Simulation summary

(CH6N3)(BF4) (space group No. 160)
functional: r2SCAN+rVV10
electron density-of-states effective mass: 3.0 m0
Nc at room temperature: 1.3e+20 per cm³
energy offset of the second conduction band from the first: 2.12 eV
effective mass of a hole (m*h): 5.0 m0
density of states effective mass of holes: 11 m0
300 K effective density of valence-band states NV: 9.3e+20 per cm³

IrCaCsCl6 (space group No. 149)
functional: r2SCAN+rVV10
electron density-of-states effective mass: 10 m0
Nc at room temperature: 8.3e+20 per cm³
energy offset of the second conduction band from the first: 0.01 eV
effective mass of a hole (m*h): 10 m0
density of states effective mass of holes: 16 m0
300 K effective density of valence-band states NV: 1.5e+21 per cm³

VCrCs2S4 (space group No. 70)
functional: r2SCAN+rVV10
electron density-of-states effective mass: 5.0 m0
Nc at room temperature: 2.8e+20 per cm³
energy separation to the next conduction band of the same spin: 0.00 eV
exchange splitting between the conduction band minima of the two spin channels: 0.01 eV
effective mass of a hole (m*h): 2.0 m0
density of states effective mass of holes: 1.7 m0

K3RbCs4F8 (space group No. 166)
functional: r²SCAN
electron density-of-states effective mass: 0.48 m0
Nc at room temperature: 8.3e+18 per cm³
energy offset of the second conduction band from the first: 0.13 eV
effective mass of a hole (m*h): 5.1 m0
density of states effective mass of holes: 9.1 m0
300 K effective density of valence-band states NV: 6.9e+20 per cm³

silver hexafluoroarsenate (space group No. 225)
functional: r²SCAN
electron density-of-states effective mass: 0.58 m0
Nc at room temperature: 1.1e+19 per cm³
energy offset of the second conduction band from the first: 4.37 eV
effective mass of a hole (m*h): 4.0 m0
density of states effective mass of holes: 16 m0
300 K effective density of valence-band states NV: 1.6e+21 per cm³

K2UO2I4 (space group C2/m)
functional: r2SCAN+rVV10
electron density-of-states effective mass: 28 m0
Nc at room temperature: 3.7e+21 per cm³
energy offset of the second conduction band from the first: 0.00 eV
effective mass of a hole (m*h): 1.4 m0
density of states effective mass of holes: 2.9 m0
300 K effective density of valence-band states NV: 1.2e+20 per cm³

Sr5Fe4WO15 (space group C2/m)
functional: r2SCAN+U
electron density-of-states effective mass: 0.87 m0
Nc at room temperature: 2e+19 per cm³
energy separation to the next conduction band of the same spin: 0.68 eV
exchange splitting between the conduction band minima of the two spin channels: 1.46 eV
effective mass of a hole (m*h): 0.92 m0
density of states effective mass of holes: 1.9 m0

Eu2O5C (space group No. 63)
functional: r²SCAN
electron density-of-states effective mass: 5.0 m0
Nc at room temperature: 2.8e+20 per cm³
energy separation to the next conduction band of the same spin: 0.00 eV
exchange splitting between the conduction band minima of the two spin channels: 3.92 eV
effective mass of a hole (m*h): 4.3 m0
density of states effective mass of holes: 2.6 m0

AcCsS2 (space group No. 166)
functional: r2SCAN+rVV10
electron density-of-states effective mass: 1.3 m0
Nc at room temperature: 3.6e+19 per cm³
energy offset of the second conduction band from the first: 2.24 eV
effective mass of a hole (m*h): 1.9 m0
density of states effective mass of holes: 6.7 m0
300 K effective density of valence-band states NV: 4.3e+20 per cm³

TiCeF6 (space group No. 71)
functional: r2SCAN+U
electron density-of-states effective mass: 10 m0
Nc at room temperature: 8.2e+20 per cm³
energy separation to the next conduction band of the same spin: 0.00 eV
exchange splitting between the conduction band minima of the two spin channels: 0.64 eV
effective mass of a hole (m*h): 17 m0
density of states effective mass of holes: 8.7 m0

Er3SmS6 (space group No. 11)
functional: r²SCAN
electron density-of-states effective mass: 0.83 m0
Nc at room temperature: 1.9e+19 per cm³
energy offset of the second conduction band from the first: 0.62 eV
effective mass of a hole (m*h): 0.74 m0
density of states effective mass of holes: 1.0 m0
300 K effective density of valence-band states NV: 2.6e+19 per cm³

V2O3F (space group Amm2)
functional: r2SCAN+U
electron density-of-states effective mass: 8.1 m0
Nc at room temperature: 5.7e+20 per cm³
energy separation to the next conduction band of the same spin: 0.09 eV
exchange splitting between the conduction band minima of the two spin channels: 1.11 eV
effective mass of a hole (m*h): 2.8 m0
density of states effective mass of holes: 1.8 m0

BaLuCo4O7 (space group Cc)
functional: r2SCAN+U
electron density-of-states effective mass: 17 m0
Nc at room temperature: 1.8e+21 per cm³
energy separation to the next conduction band of the same spin: 0.00 eV
effective mass of a hole (m*h): 8.7 m0
density of states effective mass of holes: 5.5 m0
300 K effective density of valence-band states NV: 3.2e+20 per cm³

Ni5Sr6O15 (space group No. 155)
functional: r2SCAN+U
electron density-of-states effective mass: 7.5 m0
Nc at room temperature: 5.2e+20 per cm³
energy separation to the next conduction band of the same spin: 0.00 eV
exchange splitting between the conduction band minima of the two spin channels: 0.01 eV
effective mass of a hole (m*h): 21 m0
density of states effective mass of holes: 15 m0

C13H19N3O2 (space group No. 4)
functional: r2SCAN+rVV10
electron density-of-states effective mass: 13 m0
Nc at room temperature: 1.2e+21 per cm³
energy offset of the second conduction band from the first: 0.00 eV
effective mass of a hole (m*h): 21 m0
density of states effective mass of holes: 13 m0
300 K effective density of valence-band states NV: 1.1e+21 per cm³

NpSc2Li3S6 (space group No. 12)
functional: r²SCAN
electron density-of-states effective mass: 1.1 m0
Nc at room temperature: 2.9e+19 per cm³
energy separation to the next conduction band of the same spin: 0.01 eV
effective mass of a hole (m*h): 5.3 m0
density of states effective mass of holes: 4.7 m0
300 K effective density of valence-band states NV: 2.6e+20 per cm³

V3O5F (space group No. 2)
functional: r2SCAN+U
electron density-of-states effective mass: 2.8 m0
Nc at room temperature: 1.2e+20 per cm³
energy separation to the next conduction band of the same spin: 0.01 eV
exchange splitting between the conduction band minima of the two spin channels: 1.08 eV
effective mass of a hole (m*h): 2.1 m0
density of states effective mass of holes: 3.3 m0

europium(II) borohydride (space group No. 43)
functional: r²SCAN
electron density-of-states effective mass: 0.40 m0
Nc at room temperature: 6.3e+18 per cm³
energy separation to the next conduction band of the same spin: 0.56 eV
exchange splitting between the conduction band minima of the two spin channels: 0.48 eV
effective mass of a hole (m*h): 38 m0
density of states effective mass of holes: 14 m0

Sm3CoAlS7 (space group P63)
functional: r²SCAN
electron density-of-states effective mass: 5.0 m0
Nc at room temperature: 2.8e+20 per cm³
energy separation to the next conduction band of the same spin: 0.44 eV
effective mass of a hole (m*h): 5.7 m0
density of states effective mass of holes: 5.0 m0
300 K effective density of valence-band states NV: 2.8e+20 per cm³

PdK2O3 (space group No. 193)
functional: r²SCAN
electron density-of-states effective mass: 17 m0
Nc at room temperature: 1.8e+21 per cm³
energy offset of the second conduction band from the first: 0.00 eV
effective mass of a hole (m*h): 3.4 m0
density of states effective mass of holes: 8.2 m0
300 K effective density of valence-band states NV: 5.9e+20 per cm³

AuFrS (space group No. 63)
functional: r2SCAN+rVV10
electron density-of-states effective mass: 0.78 m0
Nc at room temperature: 1.7e+19 per cm³
energy offset of the second conduction band from the first: 0.21 eV
effective mass of a hole (m*h): 1.1 m0
density of states effective mass of holes: 1.4 m0
300 K effective density of valence-band states NV: 4.2e+19 per cm³

GaMnO3 (space group No. 63)
functional: r2SCAN+U
electron density-of-states effective mass: 2.0 m0
Nc at room temperature: 7.1e+19 per cm³
energy separation to the next conduction band of the same spin: 0.12 eV
effective mass of a hole (m*h): 4.1 m0
density of states effective mass of holes: 4.8 m0
300 K effective density of valence-band states NV: 2.7e+20 per cm³

NaLiCO3 (space group P-62m)
functional: r²SCAN
electron density-of-states effective mass: 0.65 m0
Nc at room temperature: 1.3e+19 per cm³
energy offset of the second conduction band from the first: 0.97 eV
effective mass of a hole (m*h): 6.5 m0
density of states effective mass of holes: 13 m0
300 K effective density of valence-band states NV: 1.2e+21 per cm³

yttrium dititanate (space group No. 12)
functional: r²SCAN
electron density-of-states effective mass: 17 m0
Nc at room temperature: 1.8e+21 per cm³
energy offset of the second conduction band from the first: 0.00 eV
effective mass of a hole (m*h): 2.3 m0
density of states effective mass of holes: 2.7 m0
300 K effective density of valence-band states NV: 1.1e+20 per cm³

Ba4La2Cu6O13 (space group Fmmm)
functional: r²SCAN
electron density-of-states effective mass: 1.2 m0
Nc at room temperature: 3.3e+19 per cm³
energy separation to the next conduction band of the same spin: 0.01 eV
effective mass of a hole (m*h): 1.1 m0
density of states effective mass of holes: 3.0 m0
300 K effective density of valence-band states NV: 1.3e+20 per cm³

InYSr2S5 (space group No. 36)
functional: r²SCAN
electron density-of-states effective mass: 0.44 m0
Nc at room temperature: 7.2e+18 per cm³
energy offset of the second conduction band from the first: 0.25 eV
effective mass of a hole (m*h): 1.7 m0
density of states effective mass of holes: 1.6 m0
300 K effective density of valence-band states NV: 5.3e+19 per cm³

Ag2TeBr6 (space group R-3)
functional: r2SCAN+rVV10
electron density-of-states effective mass: 7.3 m0
Nc at room temperature: 4.9e+20 per cm³
energy offset of the second conduction band from the first: 0.03 eV
effective mass of a hole (m*h): 2.6 m0
density of states effective mass of holes: 8.3 m0
300 K effective density of valence-band states NV: 6e+20 per cm³

BiK3Se3 (space group No. 198)
functional: r2SCAN+rVV10
electron density-of-states effective mass: 7.0 m0
Nc at room temperature: 4.6e+20 per cm³
energy offset of the second conduction band from the first: 0.00 eV
effective mass of a hole (m*h): 7.5 m0
density of states effective mass of holes: 13 m0
300 K effective density of valence-band states NV: 1.2e+21 per cm³

ZnCa3O4 (space group No. 65)
functional: r²SCAN
electron density-of-states effective mass: 0.37 m0
Nc at room temperature: 5.7e+18 per cm³
energy offset of the second conduction band from the first: 1.00 eV
effective mass of a hole (m*h): 1.8 m0
density of states effective mass of holes: 5.2 m0
300 K effective density of valence-band states NV: 3e+20 per cm³

barium thiosilicate (space group No. 40)
functional: r2SCAN+rVV10
electron density-of-states effective mass: 1.5 m0
Nc at room temperature: 4.6e+19 per cm³
energy offset of the second conduction band from the first: 0.00 eV
effective mass of a hole (m*h): 1.8 m0
density of states effective mass of holes: 2.5 m0
300 K effective density of valence-band states NV: 9.9e+19 per cm³

CoCa2TeO6 (space group No. 14)
functional: r2SCAN+U
electron density-of-states effective mass: 0.54 m0
Nc at room temperature: 9.9e+18 per cm³
energy separation to the next conduction band of the same spin: 0.48 eV
effective mass of a hole (m*h): 3.0 m0
density of states effective mass of holes: 3.0 m0
300 K effective density of valence-band states NV: 1.3e+20 per cm³

Cs6HCl3F2 (space group No. 12)
functional: r2SCAN+rVV10
electron density-of-states effective mass: 1.6 m0
Nc at room temperature: 5e+19 per cm³
energy offset of the second conduction band from the first: 0.27 eV
effective mass of a hole (m*h): 15 m0
density of states effective mass of holes: 15 m0
300 K effective density of valence-band states NV: 1.5e+21 per cm³